- Sr2Mg3O5 [Immm]: HISS unit-cell volume 254.5 Å³, number of atoms in the cell 20, volume per atom 12.72 Å³